Simulation summary

r2SCAN run on Ga13In3 in No. 25 finished: energy above the convex hull = 89 meV per atom, cohesion energy = 2.67 eV/atom, density of states at the Fermi level = 0.37 per eV per atom, band-structure Sommerfeld coefficient γ_band = 14.1 mJ/(mol K²), mass density = 6.52 g/cm3
r2SCAN run on As3BaCu2Zn2 in No. 63 finished: energy above the convex hull = 34 meV per atom, cohesion energy = 3.18 eV/atom, density of states at the Fermi level = 0.31 per eV per atom, band-structure Sommerfeld coefficient γ_band = 5.84 mJ/(mol K²), mass density = 6.49 g/cm3